Crystal	Symmetry	Theory	Result
tetragonal ordered AlP0.8As0.2	I-4m2	WC	unit-cell volume 423.5 Å³; number of atoms in the cell 20
rock salt lanthanum mononitride	Fm-3m	DFT-PBE	unit-cell volume 149.4 Å³; number of atoms in the cell 8; volume per atom 18.68 Å³
monoclinic AgS4	C2/c	DFT-PBE	unit-cell volume 1235 Å³; number of atoms in the cell 40
monoclinic potassium triborate	P21/c	r2SCAN0	unit-cell volume (108 atoms) 1286 Å³
rhombohedral ordered YSe0.8S0.2	R-3m	r2SCAN+rVV10	unit-cell volume (hexagonal axes) 692.1 Å³; number of atoms in the cell 30
Ir4Pt5	I4/mmm	DFT-PBEsol	unit-cell volume 263.1 Å³; number of formula units Z 2
orthorhombic Cd3ZnTe4	Amm2	PET-OMat-S (machine-learned potential)	unit-cell volume 553.5 Å³; number of formula units Z 2
orthorhombic ordered Sn0.25Si0.25Ge0.5	Pmm2	DFT-HSE06	unit-cell volume 99.70 Å³; number of atoms in the cell 4
monoclinic Hg2MgBe2Se3Te2	Cm	DFT-r2SCAN	unit-cell volume 513.4 Å³; number of atoms in the cell 20
hexagonal CaMnS3	P63mc	DFT-PBE	unit-cell volume 204.6 Å³; number of atoms in the cell 10
orthorhombic La6Zn4CdSi	Cmmm	DFT-r2SCAN	unit-cell volume (Z = 2) 646.9 Å³; volume per atom 26.96 Å³
gamma-trisilicon tetranitride	-	DFT-PBEsol	unit-cell volume (Z = 8) 464.9 Å³